Computed values

CHf2O2 (R-3m, No. 166) was studied in r2SCAN+rVV10, where its density equals 10.09 g/cm3, its ΔE vs. competing phases equals 240 meV/atom and its cohesive energy per atom equals 7.88 eV atom⁻¹.
I4Li2V (Cmmm, No. 65) was studied in r2SCAN+rVV10, where its density equals 4.65 g/cm3, its ΔE vs. competing phases equals 5 meV/atom and its cohesive energy per atom equals 3.14 eV atom⁻¹.
Within r2SCAN+rVV10, BaPtAs (P-6m2) is found to have a density of 8.79 g/cm3, a cohesive energy per atom of 4.93 eV atom⁻¹ and a DOS at the Fermi level of 0.552 per eV per atom.
Within r2SCAN meta-GGA, LuO3Yb (R3c, No. 161) is found to have a density of 9.62 g/cm3, a ΔE vs. competing phases of 55 meV/atom and a cohesive energy per atom of 6.59 eV atom⁻¹.
Within r2SCAN meta-GGA, CLa4 (P31m, No. 157) is found to have a density of 6.00 g/cm3 and a cohesive energy per atom of 4.73 eV atom⁻¹.
Within DFT (PBEsol), B6Hf2Mg (R-3m, No. 166) is found to have a density of 8.493 g/cm3, a mean nearest-neighbor separation of 2.023 Å, a lattice constant a of 5.389 Å, a cell parameter along the c axis of 10.40 Å, an average distance between Mg and its 12 nearest neighbours of 2.498 Å and an average distance between Hf and its 12 nearest neighbours of 2.496 Å.
B4Mo2Ti (Immm, No. 71) was studied in r2SCAN meta-GGA, where its density equals 7.06 g/cm3, its ΔE vs. competing phases equals 25 meV/atom, its cohesive energy per atom equals 6.57 eV atom⁻¹ and its DOS at the Fermi level equals 0.36 per eV per atom.
elemental selenium (R-3m, No. 166) was studied in DFT (PBE), where its density equals 5.07 g/cm3, its ΔE vs. competing phases equals 211 meV/atom, its cohesive energy per atom equals 2.42 eV atom⁻¹ and its DOS at the Fermi level equals 0.35 per eV per atom. In the lab, Se (P3121) shows a cohesive energy of 227 kJ/mol, or 2.35 eV per atom (atomisation energy). In the lab, Se (α, blue, hexagonal, P3121) shows a density of 4.79 g/cm³ (293 K).
Within r2SCAN meta-GGA, Be2N3Nb (P61, No. 169) is found to have a density of 4.40 g/cm3, a ΔE vs. competing phases of 21 meV/atom and a cohesive energy per atom of 5.87 eV atom⁻¹.
Within r2SCAN meta-GGA, CuLiSe (P4/nmm, No. 129) is found to have a density of 5.25 g/cm3, a ΔE vs. competing phases of 31 meV/atom and a cohesive energy per atom of 3.43 eV atom⁻¹.
Within r2SCAN+rVV10, Ba2CaLaSb3 (Pnma, No. 62) is found to have a density of 5.03 g/cm3, a ΔE vs. competing phases of 68 meV/atom and a cohesive energy per atom of 4.06 eV atom⁻¹.
potassium manganate(V) (I-42m, No. 121) was studied in r2SCAN meta-GGA, where its density equals 2.69 g/cm3, its ΔE vs. competing phases equals 68 meV/atom and its cohesive energy per atom equals 3.98 eV atom⁻¹. As measured, K3MnO4 (phase not stated) has a density of 2.78 g/cm³.